Lanthanum vacancy hopping in pyrochlore La$_{2}$Sn$_{2}$O$_{7}$ (ion charge: 3, path: the easiest) was studied in r2SCAN on a learned potential's paths, where its migration barrier equals 2.97 eV.
Within r2SCAN + spin-orbit coupling, valence-band holes in Na$_{2}$ZnS$_{2}$ (Ibam) is found to have a Seebeck coefficient at 600 K (doping 1e+18 per cm³) of 736 μV/K, a Seebeck coefficient at 600 K (doping 1e+19 per cm³) of 538 μV/K, a Seebeck coefficient at 600 K (doping 1e+20 per cm³) of 342 μV/K and a Seebeck coefficient at 600 K (doping 1e+21 per cm³) of 163 μV/K.
Mg$_{2}$SiO$_{4}$ (100) (Fd$\bar{3}$m) (a half-occupied layer of Mg$_{2}$O$_{4}$ termination above Si, Mg$_{2}$O$_{4}$ and Si, from the bulk band edges) was studied in r²SCAN, where its surface ionization energy equals 9.6 eV.
Within r²SCAN, Ba$_{2}$MgZn$_{4}$In$_{3}$ (P$\bar{4}$m2) is found to have a bulk modulus of 44 GPa.